Calculated properties

anticotunnite Li₂S by r2SCAN => constant-volume specific heat capacity at 298 K 1.38 J/g·K
ScBaSe₂F in P4/mmm by r2SCAN => constant-volume specific heat capacity at 298 K 0.326 J/g·K
FeOF in P4₂/m by r2SCAN+U => constant-volume specific heat capacity at 298 K 0.652 J/g·K
UGeO4 in I41/a by r2SCAN+U => constant-volume specific heat capacity at 298 K 0.303 J/g·K
HfZnMgO₄ in Imma by r2SCAN => constant-volume specific heat capacity at 298 K 0.405 J/g·K
Hg2GeSe4 in I-4 by r2SCAN+rVV10 => constant-volume specific heat capacity at 298 K 0.212 J/g·K
Ca2NAt in R-3m by r2SCAN => constant-volume specific heat capacity at 298 K 0.301 J/g·K
GdCuO3 in R-3c by r2SCAN => constant-volume specific heat capacity at 298 K 0.373 J/g·K